[r2SCAN+rVV10] NdRhO3(100) deposited on HfO2(010) [Pbca]: work of separation = 2.64 J/m², shortest distance across = 2.00 Å, interface dipole = -0.88 eV
[r2SCAN+rVV10] Ti5Al2C3(0001) deposited on Ti3InN(111): work of separation = 4.90 J/m², shortest distance across = 2.12 Å, contact potential = 0.00667 eV
[r2SCAN+rVV10] TiN(001) on top of bixbyite-type In2O3(110) (remark: this method failed a lab check: a work of adhesion's change between two substrates): work of separation = 1.86 J/m², work of adhesion (at most twice the metal's surface energy) = 1.86 J/m², contact angle = 87.5 degrees
[r2SCAN+rVV10] Ga(010) on top of baddeleyite-type ZrO2(001) (remark: this method failed a lab check: a work of adhesion's change between two substrates): work of separation = 0.91 J/m², work of adhesion (at most twice the metal's surface energy) = 0.91 J/m², contact angle = 108 degrees
[r2SCAN+rVV10] Pd(111) on top of diamond-type C(111) (remark: this method failed its lab check): work of separation = 2.16 J/m², work of adhesion (at most twice the metal's surface energy) = 2.16 J/m², contact angle = 82 degrees; vs measured: Pd on C (graphite): work of adhesion = 2.5 J/m² (1833 K, liquid metal, contact angle)
[r2SCAN+rVV10] SiSe2(110) deposited on CdGeAs2(100): work of separation = 0.27 J/m², shortest distance across = 3.15 Å, interface dipole = -0.14 eV
[r2SCAN+rVV10] AgAuF4(100) deposited on hexagonal GaN(11-20): work of separation = 2.33 J/m², shortest distance across = 1.82 Å, interface dipole = 1.58 eV
[r2SCAN+rVV10] AlAs(110) deposited on KMgH3(110), fit 2: work of separation = 1.11 J/m², shortest distance across = 1.63 Å, interface dipole = 2.05 eV
[r2SCAN+rVV10] RbI(100) deposited on Ca4Bi2O(001): work of separation = 0.25 J/m², shortest distance across = 3.47 Å, interface dipole = -0.62 eV
[r2SCAN+rVV10] CsGeI3(11-20) deposited on RbSmS2(10-14): work of separation = 0.17 J/m², shortest distance across = 3.32 Å, interface dipole = 0.17 eV
[r2SCAN+rVV10] P63/mmc Zr3Al3C5(0001) on Pnma MoGe2(100): work of separation = 2.49 J/m², shortest distance across = 2.44 Å, contact potential = -2.13 eV
[r2SCAN+rVV10] YNiBi(110) deposited on LaTaO4(001): work of separation = 1.14 J/m², shortest distance across = 2.18 Å, interface dipole = 0.976 eV
[r2SCAN+rVV10] Cmcm ScSi(010) on P-4m2 AlInAs2(100) [zincblende (110)] (remark: this method failed a lab check: work of separation): work of separation = 1.41 J/m²
[r2SCAN+rVV10] Os(0001) on top of ZnF2(110) (remark: this method failed a lab check: a work of adhesion's change between two substrates): work of separation = 0.85 J/m², work of adhesion (at most twice the metal's surface energy) = 0.85 J/m², contact angle = 140 degrees
[r2SCAN+rVV10] GeSe(001) deposited on AgTcO4(001): work of separation = 0.379 J/m², shortest distance across = 1.89 Å, interface dipole = -0.853 eV
[r2SCAN+rVV10] Ca(110) deposited on Mo(110), fit 2: work of separation = 1.93 J/m², shortest distance across = 2.69 Å, contact potential = -1.73 eV
[r2SCAN+rVV10] Im-3m Cr(100) on Fm-3m PbS(100) (remark: this method failed a lab check: work of separation): work of separation = 1.65 J/m²
[r2SCAN+rVV10] AgAuF4(100) deposited on InN(10-10): work of separation = 1.88 J/m², shortest distance across = 2.01 Å, interface dipole = 1.04 eV
[r2SCAN+rVV10] SrZn2As2(0001) deposited on Bi2Se3(0001): work of separation = 0.522 J/m², shortest distance across = 2.64 Å, interface dipole = -0.0495 eV
[r2SCAN+rVV10] TiC(100) deposited on MgAg(100): work of separation = 1.72 J/m², shortest distance across = 2.19 Å, contact potential = 0.31 eV
[r2SCAN+rVV10] SrTe(100) deposited on CuInS2(110): work of separation = 0.48 J/m², shortest distance across = 2.77 Å, interface dipole = -1.44 eV
[r2SCAN+rVV10] Cmcm CrB(010) on Fm-3m LaTe(100), fit 2: work of separation = 2.27 J/m², shortest distance across = 2.29 Å, contact potential = 1.56 eV
[r2SCAN+rVV10] Mo3Ga(110) deposited on MgWO4(010) (remark: this method failed a lab check: work of separation): work of separation = 1.48 J/m²
[r2SCAN+rVV10] SrN6(011) deposited on InGaAs2(100) [zincblende (110)]: work of separation = 0.583 J/m², shortest distance across = 2.13 Å, interface dipole = -0.674 eV
[r2SCAN+rVV10] BeSiN2(010) deposited on PbTe(110): work of separation = 0.546 J/m², shortest distance across = 2.53 Å, interface dipole = 0.809 eV
[r2SCAN+rVV10] Cr5B3(001) deposited on VRh3(100): work of separation = 6.34 J/m², shortest distance across = 2.27 Å, contact potential = 0.46 eV
[r2SCAN+rVV10] BiSe2(100) deposited on Ba3Nb2O8(01-12): work of separation = 0.60 J/m², shortest distance across = 2.26 Å, interface dipole = 0.73 eV
[r2SCAN+rVV10] TiSi(210) deposited on MgSb2O6(101) (remark: this method failed a lab check: work of separation): work of separation = 1.95 J/m²
[r2SCAN+rVV10] Nd2O2Se(0001) deposited on rhombohedral CuAlO2(01-12): work of separation = 1.00 J/m², shortest distance across = 1.82 Å, interface dipole = -0.97 eV
[r2SCAN+rVV10] ScSb(100) deposited on YSe(100): work of separation = 1.43 J/m², shortest distance across = 2.85 Å, contact potential = 1.69 eV
[r2SCAN+rVV10] Sb2TeSe2(0001) deposited on cubic HfO2(111): work of separation = 0.31 J/m², shortest distance across = 3.20 Å
[r2SCAN+rVV10] Ti2O(0001) deposited on TaN(10-10) [P-62m]: work of separation = 6.25 J/m², shortest distance across = 2.10 Å, contact potential = -0.00331 eV